First-principles data

According to r2SCAN, tetragonal UIr₂Si₂ (P4/nmm) has a mean Bader charge (U) of 1.72 e, a mean Bader charge (Ir) of -1.90 e and a mean Bader charge (Si) of 1.04 e.

At the r2SCAN level, hexagonal Sc₄InSnN₂ (P6̄m2) shows a mean Bader charge (Sc) of 1.59 e, a mean Bader charge (In) of -1.16 e, a mean Bader charge (Sn) of -1.13 e and a mean Bader charge (N) of -2.04 e.

According to r2SCAN+rVV10, Y6WTe2 (P-62m) has a mean Bader charge (Y) of 1.24 e, a mean Bader charge (W) of -3.88 e and a mean Bader charge (Te) of -1.79 e.

At the r2SCAN+rVV10 level, Tb6FeSb2 (P-62m) shows a mean Bader charge (Tb) of 1.05 e, a mean Bader charge (Fe) of -2.34 e and a mean Bader charge (Sb) of -1.98 e.

According to r2SCAN, monoclinic Pt₈CuGa₂ (C2/m) has a mean Bader charge (Pt) of -0.30 e, a mean Bader charge (Cu) of 0.46 e and a mean Bader charge (Ga) of 0.98 e.

At the r2SCAN level, orthorhombic RuAuAl₂ (Cmmm) shows a mean Bader charge (Ru) of -1.97 e, a mean Bader charge (Au) of -1.97 e and a mean Bader charge (Al) of 1.97 e.

According to r2SCAN+rVV10, TlLaP2S6 (P21/c) has a mean Bader charge (Tl) of 0.68 e, a mean Bader charge (La) of 1.97 e, a mean Bader charge (P) of 1.38 e and a mean Bader charge (S) of -0.90 e.

According to r2SCAN+rVV10, Na4HgP2 (R-3m) has a mean Bader charge (Na) of 0.81 e, a mean Bader charge (Hg) of -0.28 e and a mean Bader charge (P) of -1.48 e.